DFT results

[PET-OMat-S (machine-learned potential)] ZnRbSb (space group F4̄3m): lowest optical-branch frequency at the BZ center (negative for an imaginary mode) = 90.88 cm⁻¹
[HSE06] AlNaSe₂ (space group C2/c), biaxially strained by +1.6% in the (001) plane: lowest optical-branch frequency at the BZ center (negative for an imaginary mode) = 54.77 cm⁻¹
[PET-OMat-S (machine-learned potential)] In₂Co₂LaB (space group P4/mmm): lowest optical-branch frequency at the BZ center (negative for an imaginary mode) = 80.68 cm⁻¹
[r2SCAN+D3(BJ)] BiSc₂AsO₆ (space group R3m): lowest optical-branch frequency at the BZ center (negative for an imaginary mode) = 39.15 cm⁻¹, one-third of the trace of the high-frequency dielectric tensor = 4.216, zero-frequency electronic refractive index (directional average) = 2.053, ne − no = -0.085
[MACE-MPA-0 (machine-learned potential)] Ni3In (space group Pm-3m), +1% uniaxial strain along [110]: lowest optical-branch frequency at the BZ center (negative for an imaginary mode) = 114.7 cm⁻¹
[PBEsol] NaCl-type strontia, -0.8% strain applied along the [111] axis: lowest optical-branch frequency at the BZ center (negative for an imaginary mode) = 207.6 cm⁻¹, one-third of the trace of the high-frequency dielectric tensor = 3.888, zero-frequency electronic refractive index (directional average) = 1.972, ne − no = -0.004; vs experimental value: unstrained SrO (Fm-3m): electronic permittivity = 3.3 (from n squared); unstrained SrO (rock-salt, Fm-3m): refractive index = 1.856 (at 656 nm)
[PBEsol] Mg₄Co₂Fe (space group I4/mmm): lowest optical-branch frequency at the BZ center (negative for an imaginary mode) = -112.9 cm⁻¹
[rVV10] SnGaSe₃ (space group P3̄1m), biaxially strained by -0.75% in the (0001) plane: lowest optical-branch frequency at the BZ center (negative for an imaginary mode) = 27.57 cm⁻¹
[r2SCAN+rVV10] ZrMoSe3Te (space group P3m1), at 2 GPa: lowest optical-branch frequency at the BZ center (negative for an imaginary mode) = 24.93 cm⁻¹
[MACE-MPA-0 (machine-learned potential)] Sc3Ni2Zn (space group P4/mmm): lowest optical-branch frequency at the BZ center (negative for an imaginary mode) = 82.54 cm⁻¹
[PBEsol] Al₂CuPd (space group P4/mmm): lowest optical-branch frequency at the BZ center (negative for an imaginary mode) = 80.95 cm⁻¹
[r2SCAN] Mg4STe3 (space group Cm), +2% biaxial strain in the (001) plane, other dimensions held: lowest optical-branch frequency at the BZ center (negative for an imaginary mode) = 48.61 cm⁻¹, one-third of the trace of the high-frequency dielectric tensor = 4.751, zero-frequency electronic refractive index (directional average) = 2.180
[PET-MAD-S 1.6 (machine-learned potential)] Mg₂HgSSe₂ (space group P3m1): lowest optical-branch frequency at the BZ center (negative for an imaginary mode) = 32.36 cm⁻¹
[r2SCAN+D3(BJ)] cubic cadmium peroxide (space group Pa3̄): lowest optical-branch frequency at the BZ center (negative for an imaginary mode) = 80.08 cm⁻¹, one-third of the trace of the high-frequency dielectric tensor = 3.888, zero-frequency electronic refractive index (directional average) = 1.972, ne − no = 0.000
[r2SCAN] Cd₄ZnBeSe₆ (space group Cm): lowest optical-branch frequency at the BZ center (negative for an imaginary mode) = 41.13 cm⁻¹, one-third of the trace of the high-frequency dielectric tensor = 6.279, zero-frequency electronic refractive index (directional average) = 2.506
[r2SCAN] tungsten disilicide (WSi₂) (space group Fddd): lowest optical-branch frequency at the BZ center (negative for an imaginary mode) = 168.9 cm⁻¹